Calculated properties

| compound | symmetry | method | result |
|---|---|---|---|
| Zn$_{3}$CdSeS$_{2}$Te | #8 | DFT-r2SCAN | volume of the conventional unit cell 382.4 Å³; number of formula units Z 2 |
| cubic SrF2 | Fm-3m | DFT-PBEsol | unit cell volume 191.8 Å³; number of formula units Z 4; volume per atom 15.99 Å³ |
| AlIn3PAs3 | Amm2 | SevenNet-l3i5 (machine-learned potential) | volume of the conventional unit cell (16 atoms) 436.5 Å³ |
| Sn$_{2}$NiLi$_{2}$ | #139 | DFT-r2SCAN | unit-cell volume 168.2 Å³; number of atoms in the cell 10 |
| AgAl3 | P4/mmm | PET-OMAD-S (machine-learned potential) | volume of the conventional unit cell 64.55 Å³; number of formula units Z 1 |
| Cu2Cd5 | P63/mmc | PBE+D3(BJ) | volume of the unit cell (28 atoms) 503.1 Å³ |
| TlLa$_{5}$Se$_{3}$S | #8 | SOGGA | cell volume 552.7 Å³; number of formula units Z 2 |
| Ca2PdPtIn | C2 | DFT-PBEsol | unit cell volume 443.9 Å³; number of formula units Z 4; volume per atom 22.19 Å³ |
| Zr$_{3}$CP | #63 | DFT-PBEsol | unit cell volume (Z = 4) 323.6 Å³ |
| Hf2Zr2Se5Te3 | Pm | rVV10 | cell volume 338.2 Å³; number of formula units Z 1 |
| MgBi$_{2}$Te$_{4}$ | #166 | r2SCAN+rVV10 | unit cell volume (hexagonal axes) 684.2 Å³; number of formula units Z 3 |
| Mg$_{3}$Ir$_{2}$Rh | #123 | optB88-vdW | unit-cell volume (Z = 1) 91.23 Å³; volume per atom 15.20 Å³ |
| CrIn$_{3}$O$_{6}$ | #146 | r2SCAN+U | cell volume V (hexagonal axes, 120 atoms) 1475 Å³ |
| Pt$_{2}$TiS$_{2}$Se$_{4}$ | #8 | HSE06+D3 | conventional cell volume (Z = 2) 374.9 Å³ |
| scandium oxychloride | #59 | DFT-r2SCAN | unit cell volume 115.2 Å³; number of atoms in the cell 6 |
| MoZnTeO$_{6}$ | #18 | DFT-r2SCAN | unit cell volume (18 atoms) 238.0 Å³ |
| Gd2Co5IrPt4 | Immm | DFT-PBEsol | unit cell volume (Z = 2) 373.7 Å³ |
| Cu2MgSiSeS3 | Cm | DFT-r2SCAN | unit cell volume 309.0 Å³; number of atoms in the cell 16 |
| Ga$_{4}$NiFe$_{2}$Y | #166 | SevenNet-l3i5 (machine-learned potential) | volume of the conventional unit cell (hexagonal axes) 367.9 Å³; number of atoms in the cell 24 |
| Sr$_{3}$AgZr$_{4}$As$_{8}$O$_{32}$ | #1 | r2SCANh | unit cell volume 709.4 Å³; number of formula units Z 1 |
| Bi$_{3}$Sn$_{3}$Au$_{2}$Mg | #160 | DFT-r2SCAN | unit cell volume (hexagonal axes) 787.0 Å³; number of atoms in the cell 27 |
| Al$_{2}$RhOs | #225 | optB86b-vdW | unit-cell volume (Z = 4) 215.5 Å³ |
| Co$_{3}$C$_{2}$ | #164 | DFT-r2SCAN | unit-cell volume 399.6 Å³; number of formula units Z 8 |
| ZnMgO$_{2}$ | #115 | DFT-HSE06 | volume of the conventional unit cell 47.48 Å³; number of formula units Z 1 |